DFT results

WK₂F₄Cl₂ (P4/mmm) by PBE => unit cell volume 198.7 Å³, number of atoms in the cell 9
TaTiCN (Pmm2) by PET-OMat-S (machine-learned potential) => unit cell volume (Z = 1) 43.18 Å³
AcRu2As2 (I4/mmm) by r²SCAN => unit cell volume (Z = 2) 202.0 Å³
Tl₂SbCl₅ (C2) by HSEsol => unit cell volume 592.5 Å³, number of formula units Z 2
Co₅Ge (Cmmm) by MACE-MPA-0 (machine-learned potential) => unit cell volume (Z = 2) 135.3 Å³, volume per atom 11.28 Å³
AlAu (P2₁/m) by HSE06 => unit cell volume 136.7 Å³, number of atoms in the cell 8, volume per atom 17.09 Å³
GeMoO₂ (P2/c) by r2SCAN+U => unit cell volume (8 atoms) 108.2 Å³
AlInN₂ (Pna2₁) by r2SCANh => unit cell volume 201.9 Å³, number of formula units Z 4
TlBO₃ (Pnma) by r2SCAN+rVV10 => unit cell volume (Z = 4) 214.6 Å³, volume per atom 10.73 Å³
AlWO₄ (Cmmm) by HSE06 => unit cell volume (12 atoms) 118.1 Å³
BaGeIrO₆ (P3̄1c) by r²SCAN => unit cell volume 262.6 Å³, number of atoms in the cell 18
Mn₂CaO₄ (Fddd) by r2SCAN+U => unit cell volume 661.4 Å³, number of formula units Z 8, volume per atom 11.81 Å³